Calculated properties

WC run on Ca2ZnCd3Ga2Al2 (C2) finished: unit-cell volume = 420.4 Å³, number of formula units Z = 2, volume per atom = 21.02 Å³
r²SCAN run on Fe₃Ir (Pmmn, no. 59) finished: unit-cell volume = 100.2 Å³, number of formula units Z = 2
r²SCAN+rVV10 run on PbHgCl₄ (C2/c, no. 15) finished: unit-cell volume (24 atoms) = 650.6 Å³
PBEsol+D3(BJ) run on CdZnSSe (Pmm2, no. 25) finished: unit-cell volume (4 atoms) = 90.78 Å³
MACE-MPA-0 (machine-learned potential) run on HfTiSi2 (P21/m) finished: unit-cell volume (8 atoms) = 128.1 Å³
rigid-ion Morse (force field) run on ZrGe₂SiO₈ (Pmmm, no. 47) finished: unit-cell volume = 120.9 Å³, number of atoms in the cell = 12, volume per atom = 10.07 Å³
SevenNet-0 (machine-learned potential) run on SnS2 (I-42d) finished: unit-cell volume (12 atoms) = 368.0 Å³, volume per atom = 30.67 Å³
PBEsol run on K2PbSnSb2 (P3m1) finished: unit-cell volume (6 atoms) = 219.0 Å³
r²SCAN run on HgZn₄S₂Te₃ (Cm, no. 8) finished: unit-cell volume (20 atoms) = 515.2 Å³, volume per atom = 25.76 Å³
r²SCAN run on Mg₆SbAs₃ (Cm, no. 8) finished: unit-cell volume (20 atoms) = 449.8 Å³, volume per atom = 22.49 Å³
r²SCAN+SOC run on LiPtIn₂ (Fm-3m, no. 225) finished: unit-cell volume (Z = 4) = 279.1 Å³
MACE-MPA-0 (machine-learned potential) run on ReCu2Zn (P4/mmm) finished: unit-cell volume (Z = 1) = 52.54 Å³
r²SCAN run on La₂Al₃Si (P6/mmm, no. 191) finished: unit-cell volume = 292.8 Å³, number of formula units Z = 2
r²SCAN run on MnPdAs (P-62m, no. 189) finished: unit-cell volume = 145.3 Å³, number of atoms in the cell = 9
PET-MAD-S 1.6 (machine-learned potential) run on HgInGa₄Te₈ (P-42m, no. 111) finished: unit-cell volume (14 atoms) = 460.7 Å³, volume per atom = 32.91 Å³
AM05 run on MgZn₄S₄Se (Imm2, no. 44) finished: unit-cell volume = 421.3 Å³, number of formula units Z = 2, volume per atom = 21.07 Å³
r²SCAN+rVV10 run on Ca₃Sc₂S₅ (C2/m, no. 12) finished: unit-cell volume (Z = 4) = 810.8 Å³
r²SCAN run on Sc3InO6 (Ibca) finished: unit-cell volume = 977.6 Å³, number of atoms in the cell = 80
r²SCAN run on Mn₄VPtC₂ (Immm, no. 71) finished: unit-cell volume (Z = 2) = 160.3 Å³, volume per atom = 10.02 Å³
r²SCAN run on NiAs-type nickel bismuthide finished: unit-cell volume = 76.96 Å³, number of atoms in the cell = 4
PET-OMAD-S (machine-learned potential) run on TiZrN2 (C2/m) finished: unit-cell volume = 253.6 Å³, number of formula units Z = 6
r²SCAN run on Ti₃Cu₄Sn₄ (Immm, no. 71) finished: unit-cell volume = 386.3 Å³, number of atoms in the cell = 22
optPBE-vdW run on MnIn₂ (P4/mmm, no. 123) finished: unit-cell volume (Z = 1) = 65.39 Å³
MACE-MPA-0 (machine-learned potential) run on PtRhCo₂ (P2/m, no. 10) finished: unit-cell volume (4 atoms) = 54.99 Å³